Simulation summary

Compound & Space group & Case & Theory & Total EPC strength \\
\hline
ScNb4C4H & I4/m & - & linear response in PBEsol & 0.65 \\
Th$_2$CN & R-3m, no. 166 & - & linear response in PBEsol & 0.50 \\
Ti$_6$ON & P-31c, no. 163 & - & linear response in r2SCAN & 0.27 \\
Y$_3$ZrO & Pm-3m, no. 221 & - & linear response in r2SCAN & 0.50 \\
La$_6$Rh$_2$Ag & P-31m, no. 162 & - & linear response in r2SCAN & 1.119 \\
ScHf$_5$ & P-62m, no. 189 & - & linear response in r2SCAN & 0.31 \\
Sc$_5$ZrN$_6$ & C2/m, no. 12 & - & linear response in r2SCAN & 0.23 \\
CaZnGe$_2$ & P-3m1, no. 164 & spin-orbit: if heavy & linear response in r2SCAN & 0.40 \\
Zr$_5$NbC$_6$ & C2/m, no. 12 & - & linear response in r2SCAN & 0.37 \\